At the HSE level, ZnCuAgSiS₄ [I4̄] shows a lowest optical phonon frequency at Γ (imaginary shown as negative) of 63.76 cm-1.

According to a search for surface states (r2SCAN), Mg₂Ge₂As₃P [C2] has a computed Eg(surface) of 0.89 eV.

According to HSE, U₃PtCs₂O₁₂ [R3̄m] has a computed Eg of 2.97 eV.

According to a dielectric-dependent hybrid + spin-orbit coupling, the KTa₀.₂₅Sb₀.₇₅O₃/Sr₀.₅Pb₀.₅Zr₀.₅Hf₀.₅O₃ heterojunction on BaSn₀.₂₅Ti₀.₇₅O₃(001) (remark: this method failed a lab check: barrier for electrons) has a conduction band offset Ec(second layer) − Ec(first layer) of 2.957 eV.

At the r2SCAN+U level, CrKAs₂O₇ [P1̄] shows a net spin moment of 0.00 Bohr magnetons per atom.

At the r²SCAN level, Sc3Ni2Ga9 [Immm] shows an interband part of Im ε(ω) at a photon energy of 0.5 eV of 43, an interband part of Im ε(ω) at a photon energy of 0.75 eV of 30, an interband part of Im ε(ω) at a photon energy of 1 eV of 30, an interband part of Im ε(ω) at a photon energy of 1.25 eV of 31, an interband part of Im ε(ω) at a photon energy of 1.5 eV of 29 and an interband part of Im ε(ω) at a photon energy of 2 eV of 27.

According to GGA-PBEsol, Cu₂PS₄ [I4̄2m] has an atomic volume of 18.6 Å^3/atom.

At the r²SCAN level, AgScCr2O8 [I-4m2] shows a static relative permittivity of 19.6.

At the r2SCAN+rVV10 level, Tl₂Na₂OBr₂ [I4/mmm] shows an E_hull of 85 meV atom⁻¹, an atomisation energy per atom of 3.06 eV atom⁻¹, a volumetric mass density of 5.75 g cm⁻³ and a ΔEf with SOC of -1.196 eV atom⁻¹.

At the a hydrogen-like model (on r2SCAN's band mass) level, interstitial H in InAlO3 [Pnma] (remark: a hydrogen-like estimate) shows a donor transition level below the conduction band minimum of 0.06 eV and a distance of the deepest charge transition level from the closer band edge of 0.06 eV.

At the r2SCAN with HSE06 band edges level, Ni₃Mn/SiO₂ (remark: a learned potential made the glass; doubtful) shows a barrier height ΦBp of 4.99 eV.

At the r²SCAN level, AuAsO₄ [I4̄] shows a band gap pressure coefficient of 24.9 meV/GPa, a computed ∂Eg/∂(ln V) of -1.37 eV, a computed derivative of the smallest direct gap with respect to ln V of -1.97 eV and an inverse volume compressibility of 55.0 GPa.

According to r2SCANh, hübnerite (manganese tungsten oxide) (on the r2SCAN+U structure) has a computed Eg of 2.97 eV.

At the r²SCAN level, Ir₃BaSi₇ [R3̄c] shows a reflectance (λ = 450 nm) of 47 %, a reflectance (λ = 550 nm) of 45 %, a reflectance (λ = 633 nm) of 43 % and a reflectance (λ = 650 nm) of 43 %.

According to N12, Na2TlInBr4 [P2/m] has an atomic volume of 31.4 Å^3/atom.

At the r2SCAN+rVV10 level, La₆Sb₃AsSe₂ [C2/m] shows an EFG tensor eigenvalue Vzz for As of -1.09 ×10²¹ V/m², an EFG asymmetry parameter η at the As site of 0.74, an unsigned quadrupole coupling constant (QCC) of As of 8.20 MHz, a frequency of the uppermost As NQR line of 4.46 MHz, an EFG tensor eigenvalue Vzz for Se of -1.96 ×10²¹ V/m² and an EFG asymmetry parameter η at the Se site of 0.23.